formula  space group  method  spin part of the magnetisation [T]
hexagonal Mn2 Si1  P6̄2m  r2SCAN+SOC  1.78
rhombohedral Mn1 Pt3 Te8  R3̄m  r2SCAN+SOC  0.11
V2FeAl  I4/mmm  r2SCAN+SOC  0.59
cubic C1 Co3 Ta3  Fd3̄m  r2SCAN+SOC  0.55
rhombohedral Fe3 Ir3 Si2  R3m  r2SCAN+SOC  1.20
rhombohedral ordered MnIn₀.₅Ga₀.₅O₃  R3  r2SCAN+SOC  0.87
Mn2CrGe  F-43m  r2SCAN+SOC  0.75
tetragonal Fe1 Ir2 V1  P4/mmm  r2SCAN+SOC  0.42
tetragonal Cu4 Ni1 Pd3  P4/mmm  r2SCAN+SOC  0.08
monoclinic Co1 Ir1 Ta1  C2/m  r2SCAN+SOC  0.37
TiNiPtGa  I-4m2  r2SCAN+SOC  0.21
monoclinic Co1 Pd2  C2/m  r2SCAN+SOC  0.77
TiVFeRu  P4mm  r2SCAN+SOC  0.17
Pt2MnIn  I4/mmm  r2SCAN+SOC  0.79
CrSbTe  P213  r2SCAN+SOC  0.47